Simulation summary

Formula & Space group & Method & Result \\
\hline
MgCuAgGa & F-43m & r2SCAN meta-GGA & unscreened plasma frequency 7.96 eV; root mean square (RMS) electron velocity on the Fermi surface 13.5 ×10⁵ m/s; interconnect figure of merit ρλ 10.6 ×10⁻¹⁶ Ω m² \\
ScMn2O6 & P-31m & r2SCAN+U & unscreened plasma frequency 1.11 eV; root mean square (RMS) electron velocity on the Fermi surface 0.70 ×10⁵ m/s; interconnect figure of merit ρλ 31.0 ×10⁻¹⁶ Ω m²; lowest free-carrier plasma energy 1.05 eV; highest plasma frequency ω_p in any direction 1.21 eV; product of bulk resistivity and mean free path (ρ_0λ) along the optimal axis 27.4 ×10⁻¹⁶ Ω m² \\
Ba2Au17 & R-3m & r2SCAN meta-GGA & unscreened plasma frequency 3.50 eV; root mean square (RMS) electron velocity on the Fermi surface 7.22 ×10⁵ m/s; interconnect figure of merit ρλ 31.1 ×10⁻¹⁶ Ω m²; lowest free-carrier plasma energy 2.93 eV; highest plasma frequency ω_p in any direction 4.43 eV; product of bulk resistivity and mean free path (ρ_0λ) along the optimal axis 21.3 ×10⁻¹⁶ Ω m² \\
RhLa3Ca & Pm-3m & r2SCAN meta-GGA & unscreened plasma frequency 2.99 eV; root mean square (RMS) electron velocity on the Fermi surface 2.90 ×10⁵ m/s; interconnect figure of merit ρλ 18.4 ×10⁻¹⁶ Ω m² \\
Ca4GeSb & P4/mmm & r2SCAN meta-GGA & unscreened plasma frequency 2.49 eV; root mean square (RMS) electron velocity on the Fermi surface 4.10 ×10⁵ m/s; interconnect figure of merit ρλ 33.4 ×10⁻¹⁶ Ω m²; lowest free-carrier plasma energy 2.46 eV; highest plasma frequency ω_p in any direction 2.55 eV; product of bulk resistivity and mean free path (ρ_0λ) along the optimal axis 31.8 ×10⁻¹⁶ Ω m² \\
SnMnTe2 & R-3m & r2SCAN+rVV10 & unscreened plasma frequency 0.75 eV; root mean square (RMS) electron velocity on the Fermi surface 3.62 ×10⁵ m/s; interconnect figure of merit ρλ 341 ×10⁻¹⁶ Ω m²; lowest free-carrier plasma energy 0.73 eV; highest plasma frequency ω_p in any direction 0.79 eV; product of bulk resistivity and mean free path (ρ_0λ) along the optimal axis 292 ×10⁻¹⁶ Ω m² \\
InNbCo2 & Fm-3m & r2SCAN meta-GGA & unscreened plasma frequency 2.96 eV; root mean square (RMS) electron velocity on the Fermi surface 4.86 ×10⁵ m/s; interconnect figure of merit ρλ 27.9 ×10⁻¹⁶ Ω m²; current spin polarization 100 % \\
AlAuTb & Pnma & r2SCAN meta-GGA & unscreened plasma frequency 3.43 eV; root mean square (RMS) electron velocity on the Fermi surface 4.23 ×10⁵ m/s; interconnect figure of merit ρλ 19.0 ×10⁻¹⁶ Ω m²; lowest free-carrier plasma energy 2.62 eV; highest plasma frequency ω_p in any direction 4.48 eV; product of bulk resistivity and mean free path (ρ_0λ) along the optimal axis 11.0 ×10⁻¹⁶ Ω m² \\
MnNiSi & Pnma & r2SCAN meta-GGA & unscreened plasma frequency 3.00 eV; root mean square (RMS) electron velocity on the Fermi surface 4.13 ×10⁵ m/s; interconnect figure of merit ρλ 27.1 ×10⁻¹⁶ Ω m²; lowest free-carrier plasma energy 2.88 eV; highest plasma frequency ω_p in any direction 3.18 eV; product of bulk resistivity and mean free path (ρ_0λ) along the optimal axis 24.5 ×10⁻¹⁶ Ω m² \\
Sr2Ca3Zn4 & P21/c & r2SCAN meta-GGA & unscreened plasma frequency 2.52 eV; root mean square (RMS) electron velocity on the Fermi surface 2.79 ×10⁵ m/s; interconnect figure of merit ρλ 23.7 ×10⁻¹⁶ Ω m²; lowest free-carrier plasma energy 2.30 eV; highest plasma frequency ω_p in any direction 2.70 eV; product of bulk resistivity and mean free path (ρ_0λ) along the optimal axis 20.0 ×10⁻¹⁶ Ω m² \\
AlZn2La & Cmcm & r2SCAN meta-GGA & unscreened plasma frequency 3.10 eV; root mean square (RMS) electron velocity on the Fermi surface 5.25 ×10⁵ m/s; interconnect figure of merit ρλ 28.3 ×10⁻¹⁶ Ω m²; lowest free-carrier plasma energy 2.82 eV; highest plasma frequency ω_p in any direction 3.36 eV; product of bulk resistivity and mean free path (ρ_0λ) along the optimal axis 23.3 ×10⁻¹⁶ Ω m² \\
Ta3V3Ir2 & R32 & r2SCAN meta-GGA & unscreened plasma frequency 3.77 eV; root mean square (RMS) electron velocity on the Fermi surface 4.51 ×10⁵ m/s; interconnect figure of merit ρλ 16.0 ×10⁻¹⁶ Ω m²; lowest free-carrier plasma energy 3.75 eV; highest plasma frequency ω_p in any direction 3.78 eV; product of bulk resistivity and mean free path (ρ_0λ) along the optimal axis 15.9 ×10⁻¹⁶ Ω m² \\